formula  space group  theory  configurational energy (I4/mmm ordering taken as zero) [meV/atom]
InAlCu$_{4}$Sc$_{6}$  No. 47  PET-OMat-S (machine-learned potential)  -3.232